Computed values

SevenNet-l3i5 (machine-learned potential) run on Sc2S3 in Fddd finished: unit cell volume = 1721 Å³, number of formula units Z = 16, volume per atom = 21.51 Å³
HSE06+D3 run on In2GeTe in I-42d, No. 122 finished: unit cell volume (Z = 4) = 500.0 Å³
r2SCAN+rVV10 run on Ag2ScCl5 in Cmcm finished: unit cell volume (32 atoms) = 840.3 Å³
GGA-PBE run on ordered Sn0.5Ge0.5 in P6_3/mmc, No. 194 finished: unit cell volume = 100.5 Å³, number of atoms in the cell = 4
PET-OMat-S (machine-learned potential) run on YPt5Te in P4/mmm, No. 123 finished: unit cell volume = 130.8 Å³, number of atoms in the cell = 7
r2SCAN+rVV10 run on HoMgIn in P-62m, No. 189 finished: unit cell volume (9 atoms) = 221.8 Å³, volume per atom = 24.65 Å³
optB88-vdW run on Hf3Se4Te2 in P-3m1, No. 164 finished: unit cell volume (9 atoms) = 245.5 Å³
r²SCAN run on Ba2CuO2F in R-3m, No. 166 finished: unit cell volume (hexagonal axes) = 387.1 Å³, number of formula units Z = 3